Computed values

compound; symmetry; case; functional; remark; result
hexagonal Cu6GeNbS8; P63mc, no. 186; -; DFT (r2SCAN); -; "magnitude of the Nb quadrupole coupling constant 3.48 MHz; highest pure quadrupole resonance frequency of niobium 0.580 MHz"
hexagonal Ga2PdRhTi2; P-6m2, no. 187; -; DFT (PBEsol); -; V/N 14.4 Å^3/atom
ZnSO4; Pnma; interstitial O; r2SCAN with HSE06 band edges; By its imaginary polar vibration the perfect crystal would distort at 0 K, and these numbers are for the undistorted form; "double donor level (+2/+1) above E_v 0.97 eV; double donor level (+2/+1) below E_c 5.27 eV; donor level (+1/0) above E_v 1.42 eV; donor level (+1/0) below E_c 4.81 eV; transition level (0/-2) above E_v 3.39 eV; transition level (0/-2) below E_c 2.85 eV"
orthorhombic NiPrGe3; Cmmm, no. 65; -; DFT (r2SCAN); -; "plasma frequency along the a axis 4.6 eV; ω_p (E ∥ b) 2.4 eV; plasma frequency ω_p along c 4.3 eV"
Mn3Pt12Ag; P4/mmm; -; DFT (r2SCAN); -; density of states at the Fermi level with spin-orbit coupling 0.81 per eV per atom
Mg6RhAg2; P-3m1; -; DFT (r2SCAN); -; "nearest-neighbour bond length d(Mg–Rh) 2.62 angstrom; nearest-neighbour bond length d(Mg–Ag) 2.77 angstrom"
monoclinic Au2Ni4Si7; C2/m, no. 12; (001) surface plane, terminated by a half-occupied layer of Si over Au; DFT (r2SCAN); -; shift of the outer Si atoms toward the vacuum, relative to the slab midplane -0.16 angstrom
cubic perovskite strontium titanium oxide; -; [110]–[001] shear strain: +3.38%; DFT (r2SCAN); -; "mean distance to the closest neighbouring atom 2.109 angstrom; distance from titanium to the closest atom in its first coordination shell 1.954 angstrom; largest Ti–ligand distance in the first coordination shell 1.954 angstrom"
monoclinic NbCaF7; P21/m, no. 11; -; DFT (r2SCAN); -; "average volume of calcium atoms by Bader partitioning 11.8 Å³; average volume of niobium atoms by Bader partitioning 8.4 Å³; average volume of fluorine atoms by Bader partitioning 12.6 Å³"
hexagonal CdBaOSe; P63mc, no. 186; -; r2SCAN+rVV10; -; "elastic shear modulus 21.7 GPa; modulus of elasticity in tension 57.3 GPa; Poisson ratio (ν) 0.32; density 5.73 g/cm3; bulk modulus of elasticity 52.2 GPa; elastic anisotropy (universal index) 0.20"
BaC2; R-3m; -; DFT (r2SCAN); -; net magnetization 0.00 μB/atom
orthorhombic Co2Nb2GeSi; Pmc21, no. 26; P = 16 GPa; DFT (r2SCAN); -; electronic density of states near the Fermi level (within about 0.4 eV) 0.452 states/eV per atom
LaMgZn2; Amm2; -; WC; -; V/N 22.1 Å^3/atom
La2ZrN2S2; I4/mmm; -; r2SCAN shifted to the HSE06 gap; -; "theoretical absorption threshold measured from the band-gap energy 0.02 eV; direct-transition absorption onset at α = 10 × 10⁴ cm⁻¹ 3.16 eV; α_direct at λ = 589 nm 4.2 per μm; photovoltaic efficiency limit of a 0.5 μm film from direct optical transitions 28.8 %"
tetragonal BiPd2LaSb; P4/nmm, no. 129; -; DFT (r2SCAN); -; "ε_2 at 0.5 eV excluding the intraband (Drude) term 65; ε_2 at 0.75 eV excluding the intraband (Drude) term 36; ε_2 at 1 eV excluding the intraband (Drude) term 26; ε_2 at 1.25 eV excluding the intraband (Drude) term 20; ε_2 at 1.5 eV excluding the intraband (Drude) term 15; ε_2 at 2 eV excluding the intraband (Drude) term 14"
triclinic Pt4Cr; P-1, no. 2; -1.2% equibiaxial strain in (100); DFT (PBEsol); -; V/N 14.3 Å^3/atom